| formula | symmetry | functional | result |
|---|---|---|---|
| TmZn2 | Imma, no. 74 | r²SCAN | u_rms(Tm) along a at 298 K 0.090 Å; root mean square displacement (RMSD) of Tm along the crystallographic b axis at 298 K 0.080 Å; Tm c-axis RMS displacement at 298 K 0.092 Å; u_rms(Zn) along a at 298 K 0.082 Å; root mean square displacement (RMSD) of Zn along the crystallographic b axis at 298 K 0.111 Å; Zn c-axis RMS displacement at 298 K 0.084 Å |
| In2BP3O12 | P63/m, no. 176 | r²SCAN | In c-axis RMS displacement at 298 K 0.072 Å; root mean square atomic displacement (In, ⊥ c, 298 K) 0.083 Å; B c-axis RMS displacement at 298 K 0.093 Å; root mean square atomic displacement (B, ⊥ c, 298 K) 0.072 Å; P c-axis RMS displacement at 298 K 0.086 Å; root mean square atomic displacement (P, ⊥ c, 298 K) 0.067 Å |
| Er2Cu(SO4)2(TeO3)2 | P-1, no. 2 | r²SCAN | u_rms(Er) along a at 298 K 0.076 Å; root mean square displacement (RMSD) of Er along the crystallographic b axis at 298 K 0.075 Å; Er c-axis RMS displacement at 298 K 0.079 Å; u_rms(Cu) along a at 298 K 0.072 Å; root mean square displacement (RMSD) of Cu along the crystallographic b axis at 298 K 0.095 Å; Cu c-axis RMS displacement at 298 K 0.088 Å |
| BiCu2O4 | I41/a, no. 88 | r²SCAN | Bi c-axis RMS displacement at 298 K 0.081 Å; root mean square atomic displacement (Bi, ⊥ c, 298 K) 0.081 Å; Cu c-axis RMS displacement at 298 K 0.062 Å; root mean square atomic displacement (Cu, ⊥ c, 298 K) 0.077 Å; O c-axis RMS displacement at 298 K 0.073 Å; root mean square atomic displacement (O, ⊥ c, 298 K) 0.095 Å |